1. Ti$_{3}$PdN [Pm-3m, cubic]: r2SCAN cell volume V (5 atoms) 68.45 Å³, volume per atom 13.69 Å³
2. CsLu$_{2}$F$_{7}$ [Cmmm, orthorhombic]: PBEsol cell volume V 334.3 Å³, number of formula units Z 2
3. Mg$_{2}$GeSiN$_{4}$ [I-4, tetragonal]: r2SCAN+D3(BJ) cell volume V 176.0 Å³, number of formula units Z 2
4. HfWC$_{2}$ [R3m, rhombohedral]: r2SCAN cell volume V (hexagonal axes, 36 atoms) 405.4 Å³